{"formula": "Ba4MnO5", "sg": "Pmmn", "xc": "a learned potential, harmonic, on a structure that the potential relaxed and DFT didn't", "upper-to-lower edge frequency ratio of the lowest phonon band gap (machine-learning potential, 1 if no gap)": 1, "ZPE (MLIP) [meV/atom]": 36.6, "vibrational entropy at 298 K from a machine-learning potential [J/(mol K)]": 323}
{"formula": "lanthanum tin selenide (La2SnSe4)", "sg": "I2_12_12_1, No. 24", "xc": "a learned potential, harmonic, on a structure that the potential relaxed and DFT didn't", "upper-to-lower edge frequency ratio of the lowest phonon band gap (machine-learning potential, 1 if no gap)": 1, "ZPE (MLIP) [meV/atom]": 21.0, "vibrational entropy at 298 K from a machine-learning potential [J/(mol K)]": 299.6}
{"formula": "Ho5O7Cl", "sg": "R-3m, No. 166", "xc": "a learned potential, harmonic, on a structure that the potential relaxed and DFT didn't", "upper-to-lower edge frequency ratio of the lowest phonon band gap (machine-learning potential, 1 if no gap)": 1.04, "ZPE (MLIP) [meV/atom]": 53.7, "vibrational entropy at 298 K from a machine-learning potential [J/(mol K)]": 320}
{"formula": "intermetallic YNiPdAl3", "sg": "P-6m2, No. 187", "case": "element: Y", "xc": "a learned potential, harmonic, on a structure that the potential relaxed and DFT didn't", "upper-to-lower edge frequency ratio of the lowest phonon band gap (machine-learning potential, 1 if no gap)": 1.1, "ZPE (MLIP) [meV/atom]": 37.9, "vibrational entropy at 298 K from a machine-learning potential [J/(mol K)]": 176.4, "Y phonon band center (MLIP) [cm^-1]": 135, "MLIP-predicted per-axis RMS thermal displacement of Y atoms at 298 K [Å]": 0.076}